Fe₂RhCo₂NiGa₂ (space group P-4m2) by SevenNet-l3i5 (machine-learned potential) -> volume of the unit cell (8 atoms) 99.57 Å³
CoSnO₄ (space group P2/m) by r²SCAN+U+rVV10 -> volume of the unit cell (Z = 13) 858.8 Å³
ErBiO₃ (space group R3c) by HSE06 hybrid DFT -> volume of the unit cell (hexagonal axes) 478.8 Å³, number of formula units Z 6, volume per atom 15.96 Å³
VSi (space group Cmmm) by GGA-PBE -> volume of the unit cell 52.37 Å³, number of formula units Z 2